Computed values

## CsYS2 (R-3m)
hybrid DFT (HSE06) results
theoretical direct band gap: 3.71 eV

## Cs3VBr2Cl3 (Cmcm)
r2SCAN+U results
mean atomic volume: 35 Å3/atom

## Y2Ni2I (P63/mmc)
r2SCAN+rVV10 results
ΔHf: -0.7 eV atom⁻¹

## CoRuAl2 (P4/mmm), 1/1 superlattice
DFT (PBEsol) results
remark: doubtful
density of states N(E) averaged over approximately EF ± 0.4 eV: 0.575 states/eV per atom

## RbTlBi2O4 (C2), +2% strain along the [100] axis, no transverse cell relaxation
DFT (PBE) results
remark: doubtful
reciprocal of the direction-averaged inverse hole effective mass: 2.006 mₑ

## KCrMoF7 (P21/m)
DFT (PBE) results
ρ: 2.58 g/cm³
decomposition energy (negative if stable): 74 meV/atom
cohesive energy (E_coh): 4.46 eV atom⁻¹

## D019 MoCo3 (P63/mmc)
DFT (r2SCAN) results
density of states N(E) averaged over approximately EF ± 0.2 eV: 0.670 states/eV per atom
spin polarisation in the vicinity of the Fermi level: 25.73 %
largest local magnetic moment (spin contribution): 0.830 μ_B

## FeRuO3F2 (P-1), double counting: following, kelvin: 600
PBEsol+DMFT at 600 K, paramagnetic results
paramagnetic DFT+DMFT gap: 0.8 eV
largest screened local moment along one axis from paramagnetic DMFT: 4.6 μ_B
largest DMFT instantaneous on-site magnetic moment (z component): 4.68 μ_B

## CoRu3Al4 (Im-3m)
DFT (PBEsol) results
compression modulus: 212 GPa

## HfSiC2 (P-4m2), biaxial ε∥ = +0.75%, (001) plane
DFT (r2SCAN) results
out-of-plane strain normal to (001): -0.664 %

## beta-Sn
PET-OMAD-S (machine-learned potential) results
lowest zone-center optical phonon frequency (negative if imaginary): 40.91 cm⁻¹

## KBaCd2Tl2 (P63/mmc)
DFT (r2SCAN) results
ρ: 6.57 g/cm³
decomposition energy (negative if stable): 40 meV/atom
cohesive energy (E_coh): 1.81 eV atom⁻¹
DOS(EF): 0.72 per eV per atom

## K6VAsTe3 (P63mc), double counting: following, kelvin: 600
PBEsol+DMFT at 600 K, paramagnetic results
DMFT gap in the paramagnetic phase: 0.4 eV
largest screened local moment along one axis from paramagnetic DMFT: 2.3 μ_B
largest DMFT instantaneous on-site magnetic moment (z component): 2.64 μ_B

## ZnSe:Li (50% ZnTe, [Li] = 10^16 cm⁻³, growth temperature 1000 °C, anion share 0.5)
HSE (33% exact exchange) defect and phase energies in mass action results
log₁₀ solid solubility (cm⁻³): 20.44
supersaturation Δμ: -1.22 eV

## Hg3Tl7 (P63mc)
DFT (r2SCAN) results
ρ: 11.35 g/cm³
decomposition energy (negative if stable): 20 meV/atom
cohesive energy (E_coh): 1.59 eV atom⁻¹
DOS(EF): 0.41 per eV per atom

## VWCN (P3m1)
DFT (r2SCAN) results
lowest zone-center optical phonon frequency (negative if imaginary): 244.1 cm⁻¹